Within r²SCAN, ScZnSb2 (Cm) is found to have a bulk modulus B of 66 GPa.
MgH4S2I2 (Cmm2) was studied in r²SCAN+rVV10, where its V_zz at the I nucleus equals -14.9 ×10²¹ V/m², its asymmetry parameter η of the I EFG tensor equals 0.25, its I quadrupolar coupling magnitude equals 247 MHz and its I NQR frequency ν_NQR (highest line) equals 73.3 MHz.
Within SOGGA11, Fe7Co2 (P-3m1) is found to have a formation energy per atom of -0.03 eV atom⁻¹.
The S_P defect in Mg3Si6P8 (P4_332) (site 24e at 0.11 0.14 0.38, in the growth that favours it most) was studied in r²SCAN with HSE06 band edges, where its E_form (E_F at midgap) equals 1.03 eV.
BaLaIr (R-3m) was studied in r²SCAN+rVV10, where its shortest La–Ir bond length equals 2.82 angstrom and its shortest Ba–Ir bond length equals 3.10 angstrom.
Within r²SCAN+rVV10, InSbS (C2/m) (at 600 K) is found to have a median mean free path (MFP) of heat-conducting phonons of 18 nm, a thermal-conductivity-weighted median phonon group velocity of 1.5 km/s and a median heat-carrier lifetime of 11 ps.
The V_O defect in Ba2LaTaO6 (C2/m) (site 8j at 0.04 0.27 0.31) was studied in r²SCAN with HSE06 band edges (remark: further charges may be stable), where its (2+/1+) defect level above the top of the valence band equals 3.69 eV, its (2+/1+) defect level below the bottom of the conduction band equals 1.41 eV, its (1+/0) defect level above the top of the valence band equals 4.42 eV and its (1+/0) defect level below the bottom of the conduction band equals 0.67 eV.
SrCa2LaNi (P4/mmm) was studied in HSE06, where its calculated E_g equals 0.00 eV.
Within r²SCAN, amorphous W76Zn24 alloy (at.%) (remark: a learned potential made the glass; some cells are partly ordered; this method failed its lab check) is found to have an overall thermal conductivity λ at 300 K of 4.91 W/(m K), a charge-carrier thermal conductivity at 300 K of 4.33 W/(m K) and a phonon thermal conductivity at 300 K of 0.58 W/(m K).
Within r²SCAN+U, Ca2MnZrO6 (P2_1/c) is found to have an electron effective mass m* of 0.73 m_e.
Within PBEsol, LiAsF6 (Fm-3m) is found to have a lowest ω_opt(Γ) (< 0 if imaginary) of -48.27 cm⁻¹.
Within r²SCAN, BaRh3As2 (C2/m) is found to have a CIELAB lightness of 77, an a* of 0.00, a colour coordinate b* of 6 and a CIELAB chroma C* of 6.
Within HISS, CdZn2S3 (Cc) is found to have a calculated E_g of 3.33 eV.
Within r²SCAN and r²SCAN+rVV10, AsTeS2 (P1) (remark: signs depend on the cell's orientation) is found to have a linear electro-optic coefficient r22 of 10.0 pm/V, a linear electro-optic coefficient r33 of 3.12 pm/V, a linear electro-optic coefficient r62 of 1.75 pm/V, a linear electro-optic coefficient r42 of 1.44 pm/V, a linear electro-optic coefficient r23 of 1.44 pm/V and a linear electro-optic coefficient r12 of 0.74 pm/V.
Within r²SCAN with HSE06 band edges, O vacancy in Na8Si7O18 (R-3m) (site 18h at 0.08 0.92 0.09) (remark: The perfect crystal gains by a distortion that a defect or a carrier set off in another calculation, so it is probably unstable at 0 K, and these numbers are for the undistorted form) is found to have a (2+/1+) defect level above the top of the valence band of 2.40 eV, a (2+/1+) defect level below the bottom of the conduction band of 4.11 eV, a (1+/0) defect level above the top of the valence band of 3.42 eV, a (1+/0) defect level below the bottom of the conduction band of 3.08 eV, a (0/1−) defect level above the top of the valence band of 6.45 eV and a (0/1−) defect level below the bottom of the conduction band of 0.06 eV.
Within HSE06, Cs3Tb2TmS6 (C2/m) (remark: 4f levels left out) is found to have a calculated E_g^dir of 3.34 eV.
Within r²SCAN+U+rVV10, NiPtCl6 (P-31c) is found to have a mean Ni spin magnetic moment including the spin polarization it induces of 2 μ_B.
tetradymite-type Bi2TeSe2 was studied in r²SCAN+D4, where its net magnetic moment μ equals 0.00 μB per atom.
CsNaHgSe2 (I-4m2) (on the lattice of CsNaHgTe2) was studied in vdW-DF-C09, where its lowest ω_opt(Γ) (< 0 if imaginary) equals 26.99 cm⁻¹.
SrAl2ThO6 (I4/mmm) was studied in r²SCAN, where its bulk modulus B equals 196 GPa.
In2GaP3 (R3) was studied in HSE06, where its formation energy per atom equals -0.37 eV atom⁻¹.
Within r²SCAN+U, BaCr(PO4)2 (P-3) is found to have an average atomic basin volume of barium from Bader analysis of 24.1 Å3, an average atomic basin volume of chromium from Bader analysis of 6.7 Å3, an average atomic basin volume of phosphorus from Bader analysis of 2.8 Å3 and an average atomic basin volume of oxygen from Bader analysis of 14.7 Å3.
Ti2Ge5C7 (R3m) (+2.4% biaxial strain in the (0001) plane) was studied in r²SCAN, where its lowest ω_opt(Γ) (< 0 if imaginary) equals 61.42 cm⁻¹, its direction-averaged optical dielectric constant equals 10.14 and its long-wavelength index of refraction (isotropic average) equals 3.185.
Within HSE06, CuGa3P2S2 (Pmc2_1) (carriers: holes) is found to have a HSE06 hole effective mass along the lightest direction of 0.42 m_e, a largest eigenvalue of the HSE06 hole effective mass tensor of 6.23 m_e, an assured HSE06 hole DOS effective mass of 1.14 m_e, a valence-band N_v*K* at the HSE06 level of 1.4, an assured p-type complexity factor at the HSE06 level of 1.4 and a minimum vertical separation between the two highest valence bands near the VBM (HSE06) of 0.12 eV.